DFT results

Compound	Symmetry	Theory	Result
SnSi4C5	Imm2	PBE	unit cell volume 230.8 Å³; number of atoms in the cell 20
BaSrCu2Zn2	P-3m1	PET-OMAD-S (machine-learned potential)	unit cell volume 144.4 Å³; number of atoms in the cell 6; volume per atom 24.07 Å³
In2GaAlP4	R3m	SevenNet-l3i5 (machine-learned potential)	unit cell volume (hexagonal axes, 24 atoms) 564.9 Å³
Hf3TaTi2N6	C2/m	optB88-vdW	unit cell volume 259.6 Å³; number of formula units Z 2
NaYS2	R-3m	PBE	unit cell volume (hexagonal axes, 12 atoms) 274.7 Å³
Zn2Ga3Al3	Immm	SevenNet-0 (machine-learned potential)	unit cell volume 270.5 Å³; number of formula units Z 2
CaCrFeO4	Pmmn	PBE+U	unit cell volume (28 atoms) 345.8 Å³
ScCuO3	R-3c	SevenNet-0 (machine-learned potential)	unit cell volume (hexagonal axes, 30 atoms) 306.5 Å³; volume per atom 10.22 Å³